DFT results

| compound | symmetry | theory | unit-cell volume [Å³] | number of atoms in the cell |
|---|---|---|---|---|
| CoPt2Ni | Pmmm | EAM (force field) | 51.00 | 4 |